Calculated properties

At the r2SCAN meta-GGA level, Ca4NiPt (C2/c) shows a calculated band gap with SOC of 0.00 eV.
At the r2SCANh level, Cd7Cu16PbSi8Se24S8 (Cm) shows a calculated band gap with SOC of 1.65 eV, a ρ of 5.25 g/cm³ and an energy relative to competing phases of 15 meV per atom.